Simulation summary

With SG4, we obtain for beta-PtO2 (Pnnm) (-4.5% uniaxial strain along [001]) a lowest optical phonon frequency at Γ (imaginary shown as negative) of 177.9 1/cm.
With DFT-HSE06, we obtain for Ta4Pd5Au (Cmmm) a lowest optical phonon frequency at Γ (imaginary shown as negative) of 74.50 1/cm.
With DFT-r2SCAN, we obtain for monoclinic iron chromium sulfide (C2/m) (at 12 gigapascals) a lowest optical phonon frequency at Γ (imaginary shown as negative) of 171.5 1/cm.
With PET-OMAD-S (machine-learned potential), we obtain for TlMgSbBr6 (P312) a lowest optical phonon frequency at Γ (imaginary shown as negative) of 18.87 1/cm.